Simulation summary

At the r²SCAN level, B2 ScPd shows an average on-site harmonic force constant for scandium of 100 N/m and an average on-site harmonic force constant for palladium of 43 N/m.